Within HSE06, intermetallic CoMn in R-3m is found to have a cell volume V (hexagonal axes, 12 atoms) of 119.9 Å³. Within HSE06, hafnium gallium silicide (Hf4GaSi) in I422 is found to have a cell volume V of 231.5 Å³ and a number of formula units Z of 2. Within EAM (force field), intermetallic AgAl3 in I4/mmm is found to have a cell volume V of 133.7 Å³ and a number of formula units Z of 2. intermetallic Mn3Zn in R-3m was studied in PBEsol, where its cell volume V (hexagonal axes) equals 132.8 Å³ and its number of atoms in the cell equals 12. Ba2Au4Ge3Bi in P-4m2 was studied in r2SCAN, where its cell volume V equals 243.4 Å³ and its number of formula units Z equals 1. Within r2SCAN, cesium trichlorocuprate(II) in Pbcn is found to have a cell volume V of 559.8 Å³, a number of formula units Z of 4 and a volume per atom of 27.99 Å³. Within r2SCAN+rVV10, Hf3CBi in Pm-3m is found to have a cell volume V of 93.55 Å³, a number of formula units Z of 1 and a volume per atom of 18.71 Å³. PtS in P42/mmc was studied in revTPSS, where its cell volume V equals 74.36 Å³ and its number of formula units Z equals 2.